We ran DFT (r2SCAN) on a dilute Cu impurity in rhombohedral Ti₂CN [R3̄m, rhombohedral] and found that its volume change per Cu solute atom is 9.8 Å^3 and its ΔH_sol(saturation) − ΔH_sol(elemental reference) is 0.00 eV.